Computed values

Crystal, Space group, Method, Result
Mg3Ag4Al2, C2/m, r²SCAN, "Ag 4d PDOS per atom integrated over occupied states 9.8; silver 4d band centre (filled states only, Fermi level at zero) -5.61 eV; Al 3p PDOS per atom integrated over occupied states 3.1; aluminum 3p band centre (filled states only, Fermi level at zero) -3.20 eV"
Al5 Au1 Te8, P-42m, r2SCAN+rVV10, Au 5d PDOS per atom integrated over occupied states 9.8; VBM-referenced center of mass of the occupied Au 5d partial DOS -3.60 eV; Al 3p PDOS per atom integrated over occupied states 1.8; Te 5s PDOS per atom integrated over occupied states 1.7; VBM-referenced center of mass of the occupied Te 5s partial DOS -11.67 eV; Te 5p PDOS per atom integrated over occupied states 4.4